| Crystal | Symmetry | Case | observed | Method | Result |
|---|---|---|---|---|---|
| HfNbP | Pnma | - | - | r²SCAN | energy of formation -1.13 eV per atom |
| Cr3Hf4S8 | C2/m | - | - | r²SCAN | volume 17.8 Å³ per atom |
| Cs2KBiCl6 | R-3 | - | - | r²SCAN+rVV10 | volume 34.6 Å³ per atom |
| Pb2ZrNbO6 | Pmm2 | - | - | optB88-vdW | volume 14.2 Å³ per atom |
| CuInGeSe4 | I-4 | - | - | r²SCAN+rVV10 | energy of formation -0.45 eV per atom |
| fergusonite yttrium niobate | - | - | band gap 4.1 eV, density 5.57 g/cm³ (β-fergusonite, calculated from cell) | HSE06 | calculated least direct gap 5.44 eV; density 5.56 g/cm³; energy above competing phases -98 meV/atom |
| AgScS2 | R-3m | - | - | PBEsol | volume 18.5 Å³ per atom |
| K2TlInO2Se2 | Pmm2 | (2,2) superlattice | - | PBEsol | mean distance from Tl to its 2 nearest neighbours 2.210 Å |